DFT results

formula, symmetry, method, remark, result
monoclinic Ta₁₆B₁₅, #5, DFT (r2SCAN), -, total magnetic moment 0.00 μB/formula unit
tetragonal Sr₂Gd₂Ge₂O, #139, DFT (r2SCAN), -, magnetic moment per formula unit 14.01 μB
monoclinic Ag₃In₈Ga, #5, DFT (r2SCAN), -, magnetic moment 0.00 μB/formula unit
monoclinic NaSi₆N₄, #9, DFT (r2SCAN), -, total spin moment 0.00 μB/formula unit
MoReIr2, Pmm2, DFT (r2SCAN), -, net magnetic moment 0.00 μB per formula unit
cubic PuPt₃, #221, DFT (PBE), -, total spin moment per formula unit 4.38 μB
triclinic Al₁₅Sn₈MoO₃₂, #1, DFT (r2SCAN), the magnetic order is undecided, total magnetic moment per formula unit 1.00 μB
orthorhombic K₂SnTe₃, #36, r²SCAN+rVV10, -, magnetic moment 0.00 μB/formula unit